Calculations on ZnSrBa2S4 (P2/m, no. 10) with r2SCAN yield an average distance from the Zn site to its 6 nearest neighbors of 2.856 Å.